Crystal	Symmetry	Theory	Remark	Result
hexagonal ScTiZr6	P-6m2	r2SCAN	-	unit-cell volume (8 atoms) 181.9 Å³
tetragonal BaCaCr2O6	P4/mmm	MACE-MPA-0 (machine-learned potential)	not the ground state	unit-cell volume 120.2 Å³; number of atoms in the cell 10
NaSrPdAlS4	I-4	HSE06	-	unit-cell volume (Z = 2) 342.9 Å³
cubic TaRh2Cu	Fm-3m	PBEsol	-	conventional cell volume (Z = 4) 223.6 Å³; volume per atom 13.98 Å³
In4SnO8	C2/m	PBEsol	-	unit cell volume 372.2 Å³; number of atoms in the cell 26
orthorhombic Hf2VC2N	Imm2	HSE06	-	volume of the unit cell 133.0 Å³; number of formula units Z 2; volume per atom 11.08 Å³
tetragonal ScHf4Tl5	P4/mmm	PBEsol	-	unit cell volume (10 atoms) 215.0 Å³
cubic Mg2RhSb	F-43m	r2SCAN	-	cell volume (16 atoms) 285.8 Å³
triclinic Cu5C2S	P1	r2SCAN	-	unit cell volume 927.4 Å³; number of atoms in the cell 72
Sc4HfZr3Ir4Co4	P-43m	PBEsol	-	cell volume 257.0 Å³; number of formula units Z 1
orthorhombic NiCr2ZrO6	Ibca	r²SCAN+U	-	unit cell volume (80 atoms) 864.8 Å³
tetragonal Zn3PtGa4	P4/mmm	vdW-DF2	doubtful: it relaxed to a cell whose proportions differ from the given one's by over 8%	volume of the unit cell 171.7 Å³; number of formula units Z 1; volume per atom 21.46 Å³
CaNbAsO6	P312	PBE	-	unit cell volume 116.3 Å³; number of atoms in the cell 9; volume per atom 12.92 Å³
BiInO3	R3c	HSE06	-	cell volume V (hexagonal axes, 30 atoms) 438.1 Å³; volume per atom 14.60 Å³
NaHg3O2	Pmma	PBE+D3(BJ)	-	volume of the unit cell 235.7 Å³; number of atoms in the cell 12; volume per atom 19.64 Å³
orthorhombic W3NbC4	Amm2	r²SCAN+SOC	-	unit-cell volume 170.8 Å³; number of atoms in the cell 16